DFT results

rhombohedral H2ILa [R-3m, rhombohedral] | r²SCAN+rVV10 | layer electron affinity 3.77 eV | layer thickness between outermost nuclei 7.91 Å | layer strain when freed 0.0 % | layer spacing in the crystal 11.36 Å | shortest contact between layers 4.19 Å
rhombohedral HfP2S6 [R3, rhombohedral] | r²SCAN+rVV10 | layer electron affinity 4.29 eV | layer thickness between outermost nuclei 3.30 Å | layer strain when freed 0.3 % | layer spacing in the crystal 6.46 Å | shortest contact between layers 3.72 Å
monoclinic PtSe4Sn [C2/m, monoclinic] | r²SCAN+rVV10 | layer electron affinity 4.73 eV | layer thickness between outermost nuclei 3.01 Å | layer spacing in the crystal 5.80 Å | shortest contact between layers 3.64 Å
trigonal Br3IMn2 [P-3m1, trigonal] | r²SCAN+U+rVV10 | layer electron affinity 3.35 eV | layer net moment 10 μB per formula unit | layer thickness between outermost nuclei 3.58 Å | layer strain when freed 0.0 % | layer spacing in the crystal 6.49 Å | shortest contact between layers 3.96 Å
PdPtTe4 [P2/m] | r²SCAN+rVV10 | layer electron affinity 4.56 eV | layer thickness between outermost nuclei 2.81 Å | layer spacing in the crystal 5.22 Å | shortest contact between layers 3.31 Å